Simulation summary

EuOH [R-3m]
functional: HSE06 hybrid DFT
remark: another spin order may be lower
total spin moment: 6.0 μB/formula unit

SrPtGe2Si2O10 [P-421c]
functional: PBE0
total spin moment: 0.00 μB/formula unit